Calculated properties

formula; space group; case; functional; mean isomer shift against Ir metal [mm/s]
V2Rh3Ir3; #6; 193Ir Mössbauer spectroscopy; DFT-r2SCAN; 1.00
Ra4CmIr3O12; #12; 193Ir Mössbauer spectroscopy; DFT-r2SCAN; -0.65
CaIr2Sb2; P4/nmm; 193Ir Mössbauer spectrum; DFT-r2SCAN; -0.61
Ba4BiIr3O12; C2/m; 193Ir Mössbauer spectrum; DFT-r2SCAN; -0.64
TiIrGe; #190; 193Ir Mössbauer spectroscopy; DFT-r2SCAN; 0.83
YMg2Ir; Pnma; 193Ir Mössbauer spectrum; DFT-r2SCAN; 1.81
Zr6NbIr5; #65; 193Ir Mössbauer spectroscopy; DFT-r2SCAN; 1.53
Ta3Ir5; Cmmm; 193Ir Mössbauer spectrum; DFT-r2SCAN; 0.59